Simulation summary

We ran DFT (r2SCAN) on orthorhombic BiCa2NaH2 (space group Cmcm, no. 63) and found that its unit cell volume is 532.1 Å³ and its number of atoms in the cell is 24.
We ran hybrid DFT (HSE06) on orthorhombic SnVTa (space group Imma, no. 74) and found that its conventional cell volume (12 atoms) is 207.9 Å³.
When tetragonal Be2CuNi3Si2 (space group P-4m2, no. 115) is calculated with DFT (r2SCAN), the volume of the unit cell (8 atoms) is 80.16 Å³.
When FeCoB2 (space group Imm2) is calculated with hybrid DFT (HSE06) (remark: doubtful: a missing or small moment may come from starting with too little spin, or none), the unit cell volume (Z = 2) is 64.98 Å³.
We ran DFT (r2SCAN) on tetragonal TaSiP (space group P4/nmm, no. 129) and found that its cell volume is 90.50 Å³ and its number of formula units Z is 2.
When Mg6NiGa2 (space group P-62m) is calculated with SevenNet-l3i5 (machine-learned potential), the cell volume is 170.4 Å³ and the number of atoms in the cell is 9.
We ran r2SCAN+rVV10 on tetragonal GaZn2CuTe4 (space group I-42m, no. 121) and found that its conventional cell volume (16 atoms) is 441.0 Å³.
When tetragonal Ti3ZnLa2O10 (space group I-4m2, no. 119) is calculated with PET-OMAD-S (machine-learned potential), the conventional cell volume (32 atoms) is 390.6 Å³ and the volume per atom is 12.21 Å³.